{"formula": "AgBS2", "sg": "C2/c", "case": "(11-1) surface, ending in S over B, from the bulk band edges", "xc": "r2SCAN+rVV10", "E_vac − E_VBM [eV]": 5.61}
{"formula": "KCe2InBr8", "sg": "P2/m", "xc": "r2SCAN+U", "electron DOS mass mde [m_0]": 20, "effective density of states at the conduction band edge at 300 K [cm^-3]": 2.2e+21, "ΔE to next CB (same spin) [eV]": 0.01, "mh* [m_0]": 2.1, "density of states effective mass of holes [m_0]": 1.9, "300 K effective density of valence-band states NV [cm^-3]": 6.6e+19}
{"formula": "MgPdAl", "sg": "Pbcm, orthorhombic", "xc": "r2SCAN", "spectral width of the hyperbolic regime [eV]": 0.00, "average interband ε₂ between 800 and 2500 nm": 45}
{"formula": "W5S7Se3", "case": "isolated sheet", "xc": "PBEsol", "remark": "doubtful", "electron affinity [eV]": 3.58}
{"formula": "La4RhIn12", "sg": "Im-3m, cubic", "xc": "r2SCAN", "ε″ (interband, 3 eV)": 9.9, "ε″ (interband, 5 eV)": 8.9}
{"formula": "Ca3Ce2ThP6", "sg": "C2/m", "xc": "r2SCAN+rVV10", "valence-band separation Ev1 − Ev2 [eV]": 0.00}
{"formula": "Hf5W2", "sg": "R-3m", "xc": "PBEsol", "remark": "doubtful: the cells may differ in a second way, such as a distortion that only some of them made, so their differences needn't come from the stated change", "B0 [GPa]": 140}
{"formula": "LiMg26Se26I", "sg": "F-43m, cubic", "xc": "PBEsol", "theoretical density [g/cc]": 3.29, "ΔE vs. competing phases [meV atom⁻¹]": 69}
{"formula": "IrCu11", "sg": "P-62m, hexagonal", "case": "+3% biaxial strain in the (11-20) plane", "xc": "LDA", "electronic density of states near the Fermi level (within about 0.4 eV) [states/eV per atom]": 0.432}
{"formula": "Sr3P2O2S6", "sg": "P-3m1, trigonal", "xc": "r2SCAN", "remark": "has imaginary modes", "optical permittivity ε_opt": 4.03, "refractive index": 2.01, "birefringence δ": 0.143, "sub-bandgap reflectance": 0.112, "αel [Å³ per formula unit]": 35.3, "highest infrared-active longitudinal optical mode frequency [cm-1]": 1146}
{"formula": "CuMg2GaTe4", "sg": "I-42m", "xc": "r2SCAN+rVV10", "heat of formation [eV per atom]": -0.63}
{"formula": "La4SnSbS2", "sg": "P2/m", "xc": "r2SCAN+rVV10", "EFG Vzz (Sb) [×10²¹ V/m²]": 2.65, "quadrupole asymmetry parameter for antimony": 0.43, "absolute value of eQV_zz/h at the antimony nucleus [MHz]": 34.8, "highest Sb NQR frequency [MHz]": 10.1}